Calculated properties

Task: estimate the r2SCAN+rVV10 result for orthorhombic Cs2MnSnSe4 in Fddd.
Answer: mean atomic volume 35 Å³ per atom

Q: What does r²SCAN give for trigonal Sr3GaTi2O9 in P-3m1?
A: The density of states at the Fermi level is 0.29 per eV per atom.